Calculated properties

Ce₂CuS₅Sb [#46] by r²SCAN -> unit cell volume 763.9 Å³, number of formula units Z 4
IrRu₃ [#25] by r²SCAN -> unit cell volume 54.91 Å³, number of atoms in the cell 4
SiGeO4 [P63mc] by GGA-PBE -> unit cell volume (12 atoms) 235.3 Å³
Nb₂TaW [#216] by r²SCAN -> unit cell volume (16 atoms) 277.6 Å³
Cr3MoB4 [Cm] by r²SCAN -> unit cell volume (16 atoms) 141.0 Å³
NaBr3 [Pnma] by r2SCAN+rVV10 -> unit cell volume (Z = 4) 501.6 Å³
AlAuTe₂ [#166] by r²SCAN -> unit cell volume (hexagonal axes, Z = 3) 356.1 Å³
GeO₆WZn₂ [#146] by SevenNet-l3i5 (machine-learned potential) -> unit cell volume (hexagonal axes, 30 atoms) 375.1 Å³
GeSiTa [#151] by PET-OMat-S (machine-learned potential) -> unit cell volume 140.1 Å³, number of formula units Z 3, volume per atom 15.56 Å³
fcc Ir [Fm-3m] by PET-MAD-S 1.6 (machine-learned potential) -> unit cell volume (4 atoms) 57.18 Å³
Mg₃O₄V [#221] by r2SCAN+U -> unit cell volume 76.40 Å³, number of formula units Z 1
AlGa₂N₄Sb [#156] by GGA-PBEsol -> unit cell volume 100.3 Å³, number of atoms in the cell 8, volume per atom 12.54 Å³
CsNa₂S₄Sb [#121] by PET-OMat-S (machine-learned potential) -> unit cell volume 497.4 Å³, number of atoms in the cell 16
GeSi₉ [#44] by GFN1-xTB (tight binding) -> unit cell volume 444.1 Å³, number of atoms in the cell 20
MgPb [#51] by GGA-PBEsol -> unit cell volume (4 atoms) 101.0 Å³
NaRuS₂ [#164] by PET-OMat-S (machine-learned potential) -> unit cell volume (Z = 1) 72.95 Å³
Au2Ni2In2BiSb [Pm] by GGA-PBEsol -> unit cell volume 161.1 Å³, number of formula units Z 1
HfZrS4 [Cmmm] by GGA-PBEsol -> unit cell volume 267.9 Å³, number of atoms in the cell 12, volume per atom 22.32 Å³
Ca₄F₅H₃ [#215] by HSE -> unit cell volume 162.8 Å³, number of formula units Z 1, volume per atom 13.57 Å³
Ge₂Ni₂TiZr [#160] by MACE-MPA-0 (machine-learned potential) -> unit cell volume (hexagonal axes) 290.0 Å³, number of atoms in the cell 18, volume per atom 16.11 Å³
BrClLi₂ [#115] by GGA-PBE -> unit cell volume 92.76 Å³, number of formula units Z 1, volume per atom 23.19 Å³
CoF₆MnPd [#149] by r2SCAN+U -> unit cell volume 114.4 Å³, number of atoms in the cell 9
Fe5Co2MnNi2 [P4/mmm] by GGA-PBEsol -> unit cell volume (10 atoms) 109.4 Å³
Hg₂SSe [#115] by Stillinger-Weber (force field) -> unit cell volume 106.3 Å³, number of formula units Z 1, volume per atom 26.58 Å³
IrZn₄Zr₅ [#123] by r²SCAN -> unit cell volume (10 atoms) 182.4 Å³
Ag₂GeMgSeTe₃ [#8] by HSE -> unit cell volume (16 atoms) 488.2 Å³
Co₇Fe₈Ni [#123] by MACE-MPA-0 (machine-learned potential) -> unit cell volume 186.9 Å³, number of formula units Z 1
Al₅Ti₄Zn [#83] by r²SCAN -> unit cell volume (Z = 1) 157.7 Å³
Cs2RuClBr5 [I4mm] by optB88-vdW -> unit cell volume (18 atoms) 579.8 Å³, volume per atom 32.21 Å³
Co₃Ni₃O₈ [#166] by r2SCAN+U -> unit cell volume (hexagonal axes, Z = 3) 408.7 Å³, volume per atom 9.730 Å³
CuI₄Tl [#82] by N12 (remark: doubtful: it relaxed to a cell whose proportions differ from the given one's by over 8%) -> unit cell volume (Z = 2) 615.0 Å³, volume per atom 51.25 Å³
CrAs2 [Cmc21] by PET-OMat-S (machine-learned potential) -> unit cell volume (Z = 4) 185.3 Å³, volume per atom 15.45 Å³